Formula; Symmetry; Theory; Result
Rh7Sr3B2; R-3m; r²SCAN; "mean net atomic charge of Sr from Bader analysis 1.30 e; mean net atomic charge of Rh from Bader analysis -0.57 e; mean net atomic charge of B from Bader analysis 0.05 e"
MgVF4; Cmmm; r2SCAN+U; "mean net atomic charge of Mg from Bader analysis 1.80 e; mean net atomic charge of V from Bader analysis 1.63 e; mean net atomic charge of F from Bader analysis -0.86 e"
RbNaNiP2; Cmcm; r²SCAN; "mean net atomic charge of Rb from Bader analysis 0.75 e; mean net atomic charge of Na from Bader analysis 0.83 e; mean net atomic charge of Ni from Bader analysis 0.01 e; mean net atomic charge of P from Bader analysis -0.80 e"
Au6Cu5Mg; Immm; r²SCAN; "mean net atomic charge of Mg from Bader analysis 1.64 e; mean net atomic charge of Cu from Bader analysis 0.32 e; mean net atomic charge of Au from Bader analysis -0.54 e"
PtTeICl; P21/m; r2SCAN+rVV10; "mean net atomic charge of Pt from Bader analysis -0.31 e; mean net atomic charge of Te from Bader analysis 0.83 e; mean net atomic charge of I from Bader analysis 0.07 e; mean net atomic charge of Cl from Bader analysis -0.59 e"
TaSbO4; Pnna; r²SCAN; "mean net atomic charge of Ta from Bader analysis 3.06 e; mean net atomic charge of Sb from Bader analysis 2.04 e; mean net atomic charge of O from Bader analysis -1.27 e"
IrLa6Se3S2; C2/m; r2SCAN+rVV10; "mean net atomic charge of La from Bader analysis 1.57 e; mean net atomic charge of Ir from Bader analysis -2.02 e; mean net atomic charge of Se from Bader analysis -1.43 e; mean net atomic charge of S from Bader analysis -1.55 e"
U2PaRb3O9; P-3m1; r²SCAN; "mean net atomic charge of Rb from Bader analysis 0.84 e; mean net atomic charge of Pa from Bader analysis 2.96 e; mean net atomic charge of U from Bader analysis 2.81 e; mean net atomic charge of O from Bader analysis -1.23 e"
TaTiCa2O6; C2/m; r2SCAN+U; "mean net atomic charge of Ca from Bader analysis 1.61 e; mean net atomic charge of Ti from Bader analysis 2.09 e; mean net atomic charge of Ta from Bader analysis 2.97 e; mean net atomic charge of O from Bader analysis -1.38 e"
OsOF5; Pna2_1; r2SCAN+rVV10; "mean net atomic charge of Os from Bader analysis 3.12 e; mean net atomic charge of O from Bader analysis -0.49 e; mean net atomic charge of F from Bader analysis -0.53 e"
FeTlCl5; P-1; r2SCAN+U+rVV10; "mean net atomic charge of Tl from Bader analysis 1.10 e; mean net atomic charge of Fe from Bader analysis 1.62 e; mean net atomic charge of Cl from Bader analysis -0.54 e"
Sr2AuUS5; Cmc21; r²SCAN; "mean net atomic charge of Sr from Bader analysis 1.56 e; mean net atomic charge of Au from Bader analysis 0.10 e; mean net atomic charge of U from Bader analysis 2.13 e; mean net atomic charge of S from Bader analysis -1.07 e"